DFT results

When the Pd₃Ag/Ag/Pd(111) heterostructure subjected to −2% strain at T = 0 °C is calculated with RPBE energies in a Boltzmann average over cells with 0 to 3 CO, the θ_CO is 0.50 ML.